DFT results

Q: What does DFT-PBE give for NaNi<sub>3</sub>GeSi (Imm2)?
A: The cell volume V (Z = 4) is 343.9 Å³.

Q: What does hybrid DFT (HSE06) give for zinc silicate-III?
A: The cell volume V is 352.4 Å³ and the number of atoms in the cell is 28.

Q: What does DFT-PBEsol give for Y<sub>2</sub>PtGa (Amm2)?
A: The cell volume V is 176.8 Å³ and the number of atoms in the cell is 8.

Task: estimate the DFT-PBEsol result for Ti<sub>2</sub>Cr<sub>6</sub>CN<sub>3</sub> (C2).
Answer: cell volume V (24 atoms) 242.9 Å³

Q: What does DFT (r2SCAN) give for ZnSc2Au (Fm-3m)?
A: The cell volume V (16 atoms) is 303.2 Å³ and the volume per atom is 18.95 Å³.

Task: estimate the r2SCAN+rVV10 result for Ca<sub>2</sub>Pt<sub>2</sub>Zn (Immm).
Answer: cell volume V (10 atoms) 205.8 Å³

Task: estimate the hybrid DFT (HSE06) result for cubic calcium stannate.
Answer: cell volume V (5 atoms) 64.83 Å³

Q: What does PBE+D3 give for LiAgF<sub>2</sub> (Pmn2<sub>1</sub>)?
A: The cell volume V (8 atoms) is 107.0 Å³ and the volume per atom is 13.38 Å³.

Q: What does DFT-PBEsol give for matlockite-type BaFI?
A: The cell volume V is 166.5 Å³ and the number of formula units Z is 2.

Q: What does PBEsol+D4 give for KNa2AgO2 (I4mm)?
A: The cell volume V (Z = 2) is 214.9 Å³.

Task: estimate the DFT (r2SCAN) result for Pt<sub>2</sub>NiCuAl<sub>4</sub> (P4mm).
Answer: cell volume V 107.0 Å³, number of atoms in the cell 8 and volume per atom 13.37 Å³

Task: estimate the SCC-DFTB (tight binding) result for beta-tin silicon.
Answer: cell volume V 66.42 Å³ and number of atoms in the cell 4